Simulation summary

SrCu2Al2 in I4/mmm
functional: DFT (r2SCAN)
principal EFG component Vzz at the Sr site: 2.36 ×10²¹ V/m²
η of the EFG at Sr: 0.00
magnitude of the Sr quadrupole coupling constant: 17.4 MHz
highest ν_NQR(Sr): 2.90 MHz
principal EFG component Vzz at the Cu site: -0.42 ×10²¹ V/m²
η of the EFG at Cu: 0.00

LiScSi2O6 pyroxene in C2/c
functional: DFT (r2SCAN)
principal EFG component Vzz at the Li site: -0.168 ×10²¹ V/m²
η of the EFG at Li: 0.17
magnitude of the Li quadrupole coupling constant: 0.162 MHz
highest ν_NQR(Li): 0.081 MHz
principal EFG component Vzz at the Sc site: -1.25 ×10²¹ V/m²
η of the EFG at Sc: 0.73

LiAgPtF6 in P-31c
functional: DFT (r2SCAN)
principal EFG component Vzz at the F site: 20.8 ×10²¹ V/m²
η of the EFG at F: 0.23

D023 ZrAl3 in I4/mmm
functional: DFT (r2SCAN)
principal EFG component Vzz at the Zr site: -1.77 ×10²¹ V/m²
η of the EFG at Zr: 0.00
magnitude of the Zr quadrupole coupling constant: 7.54 MHz
highest ν_NQR(Zr): 2.26 MHz

La3InGe2 in Immm
functional: DFT (r2SCAN)
principal EFG component Vzz at the In site: -21.6 ×10²¹ V/m²
η of the EFG at In: 0.11
magnitude of the In quadrupole coupling constant: 403 MHz
highest ν_NQR(In): 67.0 MHz
principal EFG component Vzz at the Ge site: -5.64 ×10²¹ V/m²
η of the EFG at Ge: 0.98

SrPt4Bi in F-43m
functional: DFT (r2SCAN)
principal EFG component Vzz at the Sr site: 0.00 ×10²¹ V/m²
principal EFG component Vzz at the Bi site: 0.00 ×10²¹ V/m²

MnRhTeO6 in P-31c
functional: r2SCAN+U
principal EFG component Vzz at the Mn site: -0.10 ×10²¹ V/m²
magnitude of the Mn quadrupole coupling constant: 0.824 MHz
highest ν_NQR(Mn): 0.245 MHz
principal EFG component Vzz at the Rh site: -4.53 ×10²¹ V/m²
η of the EFG at Rh: 0.00

C24H28EuLiN8S4 in C2
functional: r2SCAN+rVV10
principal EFG component Vzz at the Li site: -0.049 ×10²¹ V/m²
η of the EFG at Li: 0.81
magnitude of the Li quadrupole coupling constant: 0.047 MHz
highest ν_NQR(Li): 0.026 MHz

Tl4PoCl2 in I-42d
functional: r2SCAN+rVV10
principal EFG component Vzz at the Tl site: -14.1 ×10²¹ V/m²
η of the EFG at Tl: 0.83
principal EFG component Vzz at the Po site: -4.88 ×10²¹ V/m²
η of the EFG at Po: 0.00
principal EFG component Vzz at the Cl site: -1.02 ×10²¹ V/m²
η of the EFG at Cl: 0.91

Ni2RhGa in I-4m2
functional: DFT (r2SCAN)
principal EFG component Vzz at the Rh site: 2.91 ×10²¹ V/m²
η of the EFG at Rh: 0.00
principal EFG component Vzz at the Ga site: -1.76 ×10²¹ V/m²
η of the EFG at Ga: 0.00
magnitude of the Ga quadrupole coupling constant: 7.28 MHz
highest ν_NQR(Ga): 3.64 MHz

Tl2SrNb6Cl18 in R-3
functional: DFT (r2SCAN)
principal EFG component Vzz at the Nb site: -7.86 ×10²¹ V/m²
η of the EFG at Nb: 0.04
magnitude of the Nb quadrupole coupling constant: 60.8 MHz
highest ν_NQR(Nb): 10.1 MHz

HfZrPt2 in Amm2
functional: DFT (r2SCAN)
principal EFG component Vzz at the Zr site: 1.19 ×10²¹ V/m²
η of the EFG at Zr: 0.95

Rb2HgSnTe4 in I-42m
functional: r2SCAN+rVV10
principal EFG component Vzz at the Rb site: 3.90 ×10²¹ V/m²
η of the EFG at Rb: 0.25
magnitude of the Rb quadrupole coupling constant: 12.6 MHz
highest ν_NQR(Rb): 6.37 MHz
principal EFG component Vzz at the Sn site: -1.64 ×10²¹ V/m²
η of the EFG at Sn: 0.00

V3PtN in C2/m
functional: DFT (r2SCAN)
principal EFG component Vzz at the N site: -0.13 ×10²¹ V/m²
η of the EFG at N: 0.54
magnitude of the N quadrupole coupling constant: 0.063 MHz
highest ν_NQR(N): 0.056 MHz

CaY2Cu2 in P4/mbm
functional: DFT (r2SCAN)
principal EFG component Vzz at the Ca site: 1.96 ×10²¹ V/m²
η of the EFG at Ca: 0.00
magnitude of the Ca quadrupole coupling constant: 1.93 MHz
highest ν_NQR(Ca): 0.414 MHz
principal EFG component Vzz at the Y site: 5.61 ×10²¹ V/m²
η of the EFG at Y: 0.18

BaY2MgO5 in Immm
functional: DFT (r2SCAN)
principal EFG component Vzz at the Ba site: -11.1 ×10²¹ V/m²
η of the EFG at Ba: 0.71
magnitude of the Ba quadrupole coupling constant: 63.3 MHz
highest ν_NQR(Ba): 34.2 MHz
principal EFG component Vzz at the Y site: -6.89 ×10²¹ V/m²
η of the EFG at Y: 0.79

Zr(C2O4)(OH)2 in C2/c
functional: DFT (r2SCAN)
principal EFG component Vzz at the Zr site: 11.0 ×10²¹ V/m²
η of the EFG at Zr: 0.78
magnitude of the Zr quadrupole coupling constant: 46.6 MHz
highest ν_NQR(Zr): 12.8 MHz
principal EFG component Vzz at the H site: 3.73 ×10²¹ V/m²
η of the EFG at H: 0.05

YSc3(BO3)4 in R32
functional: DFT (r2SCAN)
principal EFG component Vzz at the Y site: -4.42 ×10²¹ V/m²
η of the EFG at Y: 0.00
principal EFG component Vzz at the Sc site: -2.05 ×10²¹ V/m²
η of the EFG at Sc: 0.40
magnitude of the Sc quadrupole coupling constant: 10.9 MHz
highest ν_NQR(Sc): 2.30 MHz

Y2RuZn2 in Immm
functional: DFT (r2SCAN)
principal EFG component Vzz at the Y site: -2.14 ×10²¹ V/m²
η of the EFG at Y: 0.47
principal EFG component Vzz at the Ru site: -12.5 ×10²¹ V/m²
η of the EFG at Ru: 0.40
magnitude of the Ru quadrupole coupling constant: 139 MHz
highest ν_NQR(Ru): 40.5 MHz

KNaSO4 in P-3m1
functional: DFT (r2SCAN)
principal EFG component Vzz at the K site: -0.27 ×10²¹ V/m²
η of the EFG at K: 0.00
magnitude of the K quadrupole coupling constant: 0.396 MHz
highest ν_NQR(K): 0.198 MHz
principal EFG component Vzz at the S site: -1.84 ×10²¹ V/m²
η of the EFG at S: 0.00

Y3InTe2 in Immm
functional: r2SCAN+rVV10
principal EFG component Vzz at the In site: 10.0 ×10²¹ V/m²
η of the EFG at In: 0.38
magnitude of the In quadrupole coupling constant: 187 MHz
highest ν_NQR(In): 30.8 MHz
principal EFG component Vzz at the Te site: -1.78 ×10²¹ V/m²
η of the EFG at Te: 0.82

KCo2ScCl8 in C2/m
functional: r2SCAN+U+rVV10
principal EFG component Vzz at the K site: -1.64 ×10²¹ V/m²
η of the EFG at K: 0.10
magnitude of the K quadrupole coupling constant: 2.39 MHz
highest ν_NQR(K): 1.20 MHz
principal EFG component Vzz at the Co site: 1.67 ×10²¹ V/m²
η of the EFG at Co: 0.18

FrAgF3 in I4/mcm
functional: DFT (r2SCAN)
principal EFG component Vzz at the Fr site: 0.013 ×10²¹ V/m²
η of the EFG at Fr: 0.00
principal EFG component Vzz at the Ag site: -9.89 ×10²¹ V/m²
η of the EFG at Ag: 0.31

Li2RaMnV2O8 in P-3
functional: r2SCAN+U
principal EFG component Vzz at the Li site: 0.082 ×10²¹ V/m²
η of the EFG at Li: 0.00
magnitude of the Li quadrupole coupling constant: 0.080 MHz
highest ν_NQR(Li): 0.040 MHz
principal EFG component Vzz at the Ra site: -15.7 ×10²¹ V/m²
η of the EFG at Ra: 0.00